compound; symmetry; case; method; result
tetragonal Ba2NiBiN (barium nickel bismuth nitride); No. 123; -; r2SCAN+rVV10; "average QTAIM atomic volume of Ba 26.6 Å^3; average QTAIM atomic volume of Ni 19.8 Å^3; average QTAIM atomic volume of Bi 41.9 Å^3; average QTAIM atomic volume of N 16.0 Å^3"
hexagonal intermetallic IrRh; No. 187; -; r2SCAN+SOC; calculated bandgap 0.0 eV
tetragonal LaSnSb2 (lanthanum tin antimonide); No. 123; 121Sb Mössbauer spectrum; r2SCAN+rVV10; "Sb Mössbauer shift δ (w.r.t. InSb) -1.76 mm/s; quadrupolar coupling constant at the Sb nucleus -14.67 mm/s; electric field gradient (EFG) V_zz at antimony nuclei 33.5 ×10²¹ V/m²; η_Q(Sb) 0.21"
tetragonal CeYBiO2 (cerium yttrium bismuth oxide); No. 107; -; r²SCAN; "electric field gradient (EFG) V_zz at yttrium nuclei 5.76 ×10²¹ V/m²; η_Q(Y) 0.00; electric field gradient (EFG) V_zz at bismuth nuclei -59.4 ×10²¹ V/m²; η_Q(Bi) 0.00; absolute value of eQV_zz/h at the bismuth nucleus 606 MHz; highest NQR transition frequency for Bi 101 MHz"
orthorhombic LaS2 (lanthanum sulfide); No. 62; absolute temperature 600 K; r²SCAN; "a-axis lattice thermal conductivity of a single 100 nm grain 1.3 W/(m K); lattice contribution to the thermal conductivity along b within one grain of size 100 nm 1.1 W/(m K); intragrain lattice thermal conductivity along c for a grain size of 100 nm 1.3 W/(m K)"
tetragonal intermetallic FeNiPt6; No. 123; -; r2SCAN with spin–orbit coupling; "m_orb(Fe) for M ∥ c 0.083 μB; m_orb(Ni) for M ∥ c 0.049 μB; μ_orb of Fe (spins ∥ a) 0.057 μB; μ_orb of Ni (spins ∥ a) 0.018 μB"
monoclinic ZnMoO4·H2O; No. 15; -; r²SCAN; volume per atom 12 Å^3/atom
hexagonal MoO3 (molybdenum oxide); No. 176; hydrogen interstitial (H_i); HSE; "(1+/0) charge transition level above the VBM 3.15 eV; (1+/0) charge transition level below the CBM 1.17 eV"
monoclinic Y2CoGe2 (yttrium cobalt germanide); No. 12; -; r²SCAN; "electric field gradient (EFG) V_zz at cobalt nuclei 4.68 ×10²¹ V/m²; η_Q(Co) 0.99; absolute value of eQV_zz/h at the cobalt nucleus 47.5 MHz; highest NQR transition frequency for Co 9.12 MHz"
rhombohedral intermetallic Sc4Pt3Ag; No. 166; neutral missing platinum atom (v_Pt) (14-fold site), 32-atom supercell, referenced to the pure elements; r²SCAN; energy of formation 2.8 eV
tetragonal Re3TcGa2Al2Si4; No. 99; -; HSE; "calculated smallest valence-to-conduction band separation at the same k-point 1.48 eV; calculated band gap with SOC 0.73 eV"
rhombohedral CsGeCl3; -; -; r2SCAN+rVV10 shifted to the HSE06 gap; "zero-frequency electronic refractive index 2.01; electronic part of the relative permittivity (ε_el) 4.04; real part of the complex refractive index at 589 nm 2.16; optical birefringence (λ → ∞) 0.040; optical anisotropy Δn (589 nm) 0.057; absorption threshold for vertical transitions at α = 1 μm⁻¹ 2.46 eV"